Calculated properties

When 1L-MoS2/1L-MoSi2N4 is calculated with r²SCAN+rVV10, the binding energy per unit area is 19.30 meV/Å^2, the interlayer separation is 3.304 Å and the interfacial dipole shift is 0.148 eV.
When Li2SrTiS4 (lithium strontium titanium sulfide) (I-42m, no. 121) is calculated with DFT-r2SCAN, the electronic band gap at the r2SCAN level without SOC is 2.18 eV.
We ran DFT-r2SCAN on KYTe2 (R-3m) and found that its direction-averaged optical dielectric constant is 5.817 and its direction-averaged n(0) is 2.412.
When As1 La1 O3 (P2_1/c, no. 14) (T/K = 300) is calculated with DFT-r2SCAN, the median mean free path of heat carriers is 33 nm, the median heat-carrier speed is 2.6 km s⁻¹ and the median lifetime of heat-carrying phonons is 12 ps.
We ran DFT-r2SCAN on copper germanide (I4/mmm, no. 139) and found that its enthalpy of formation is 0.03 eV per atom.
When Sc2Ti4Ga3N3 (scandium titanium gallium nitride) (C2/c, no. 15) is calculated with DFT-r2SCAN, the Ti–N nearest-neighbor distance is 2.06 Å, the Sc–N nearest-neighbor distance is 2.23 Å and the Ga–Ga nearest-neighbor distance is 2.73 Å.
When YAl7N8 (yttrium aluminum nitride) (Cm, no. 8) is calculated with DFT-r2SCAN, the specific heat at constant volume at 298 K is 0.652 J g⁻¹ K⁻¹.
We ran r²SCAN with HSE06 band edges on α-FeSi2 on Ge(111) and found that its n-type Schottky barrier height is 0.705 eV and its p-type Schottky barrier height is -0.0519 eV.
When BiAlS2 (bismuth aluminum sulfide) (P3m1, no. 156) is calculated with DFT-HSE06, the theoretical VBM–CBM gap is 0.00 eV.
When V2Fe3Pt4 intermetallic (C2/m, no. 12) is calculated with DFT-r2SCAN, the average QTAIM charge of V is 1.19 e, the average QTAIM charge of Fe is 0.51 e and the average QTAIM charge of Pt is -0.98 e.
When Ca3Au5Ga6 intermetallic (Pmmn, no. 59) is calculated with DFT-r2SCAN, the Ca 3d contribution to N(EF) in states per eV per Ca atom is 0.34, the Au 5d contribution to N(EF) in states per eV per Au atom is 0.086, the Ga 4s contribution to N(EF) in states per eV per Ga atom is 0.054 and the Ga 4p contribution to N(EF) in states per eV per Ga atom is 0.41.
When Ag2AlTi2S6 (silver aluminum titanium sulfide) (C2/m, no. 12) is calculated with r²SCAN shifted to the HSE06 gap, the theoretical blueshift of the absorption onset from the bandgap is 0.13 eV, the direct absorption onset at α = 10 μm⁻¹ is 2.05 eV and the ideal solar cell efficiency η (thickness L = 0.5 μm, direct absorption) is 28.8 %.